Simulation summary

formula & symmetry & system & functional & remark & result \\
\hline
half-Heusler HfPdSn & F-43m & - & r2SCAN meta-GGA & signs depend on the cell's orientation & NLO coefficient d14 -126 pm/V \\
UReB4 & Pbam & - & r2SCAN meta-GGA & metallic, and in good metals electrons carry most of the heat & B/G ratio 1.17; longitudinal speed of sound 6.57 km s⁻¹; shear wave velocity 4.15 km s⁻¹; average sound velocity 4.57 km s⁻¹; Debye temperature TD 625 K; minimal lattice thermal conductivity (k_min) 1.7 W/mK \\
InAl₅P₄Sb₂ & P3m1, trigonal & substitutional Ge on the Sb site (next to 1 Al and 3 In), substituted fraction x = 1/6 & r2SCAN meta-GGA & - & substitution energy -0.15 eV \\
RaAcCuTe3 & Cmcm & - & r²SCAN+rVV10 & - & average Bader charge of Ra 1.46 e; average Bader charge of Cu 0.16 e; average Bader charge of Ac 1.89 e; average Bader charge of Te -1.17 e \\